* tetragonal Mg2 O4 Pb1 in P4₁22, compare: structure: RPBE against the same structure relaxed again RPBE energy above the lower-energy polymorph in the attempt's report 15 meV per atom